PET-OMat-S+D3(BJ) (machine-learned potential) gives MgZnO2 in P-6m2 (+3% (10-10) biaxial strain, out-of-plane dimension fixed) a strain energy of 17.82 meV/atom and an average in-plane normal stress (+ tensile, − compressive) of 7.866 GPa.
SevenNet-l3i5+D3(BJ) (machine-learned potential) predicts that Hg2Zn3Se4Te in R3m (+0.5% (0001) biaxial strain) has a strain energy of 0.357 meV/atom and an average in-plane normal stress (+ tensile, − compressive) of 0.427 GPa.
PET-OMat-S (machine-learned potential) predicts that CuS in P63mc (-1.2% (0001) biaxial strain) has a strain energy of 1.656 meV/atom and an average in-plane normal stress (+ tensile, − compressive) of -1.240 GPa.
LDA gives KAsF6 in R-3 (uniaxial strain ∥ [0001]: +3%) a strain energy of 2.266 meV/atom and a uniaxial normal stress (compression negative) of 1.803 GPa.
GFN1-xTB (tight binding) predicts that SnPb4SeTe4 in C2/m (uniaxial strain ∥ [001]: -1%) has a strain energy of 0.422 meV/atom and a uniaxial normal stress (compression negative) of -0.435 GPa.
LDA predicts that In2Ga2SSe3 in Pm (-3% biaxial strain in the (001) plane) has a strain energy of 15.25 meV/atom and an average in-plane normal stress (+ tensile, − compressive) of -3.401 GPa.
MACE-MPA-0 (machine-learned potential) gives IrCo5 in P-62m (applied [1-100]–[0001] shear of +2.4%) a strain energy of 1.756 meV/atom and a τ of 2.023 GPa.
LDA predicts that Mg2Zn2STe3 in Pmm2 (+3% uniaxial strain along [100], other dimensions held) has a strain energy of 5.666 meV/atom and a uniaxial normal stress (compression negative) of 2.160 GPa.
SOGGA gives Ga2Al6N6AsP in Cm (uniaxial strain ∥ [100]: +1%) a strain energy of 0.952 meV/atom and a uniaxial normal stress (compression negative) of 2.440 GPa.
MACE-MPA-0+D3(BJ) (machine-learned potential) predicts that wurtzite-stannite MgCu2SiS4 (+1.5% (100) biaxial strain) has a strain energy of 2.781 meV/atom and an average in-plane normal stress (+ tensile, − compressive) of 1.608 GPa.
vdW-DF2 predicts that Ba3Mg2Cu2Bi4 in P-3m1 (+1% biaxial strain in the (0001) plane) has a strain energy of 1.415 meV/atom and an average in-plane normal stress (+ tensile, − compressive) of 0.683 GPa.
PET-OMat-S (machine-learned potential) predicts that Fe4Co3PdB4 in Amm2 (applied [100]–[010] shear of +3.6%) has a strain energy of 3.747 meV/atom and a τ of 3.562 GPa.
r²SCAN predicts that orthorhombic perovskite KNbO3 (+0.8% (010) biaxial strain) has a strain energy of 1.721 meV/atom and an average in-plane normal stress (+ tensile, − compressive) of 2.606 GPa.
PET-OMat-S+D3(BJ) (machine-learned potential) predicts that SnPt2S3Se3 in P3m1 (-2.4% biaxial strain in the (0001) plane) (remark: doubtful: it relaxed to a cell whose proportions differ from the given one's by over 8%) has a strain energy of 12.92 meV/atom and an average in-plane normal stress (+ tensile, − compressive) of -4.334 GPa.
r²SCAN predicts that altaite (PbTe) (uniaxial strain ∥ [111]: +3.6%) has a strain energy of 5.846 meV/atom and a uniaxial normal stress (compression negative) of 1.532 GPa.
PET-MAD-S 1.6 (machine-learned potential) gives Pb4GeSn3 in Amm2 (-1.6% biaxial strain in the (010) plane) a strain energy of 3.968 meV/atom and an average in-plane normal stress (+ tensile, − compressive) of -1.101 GPa.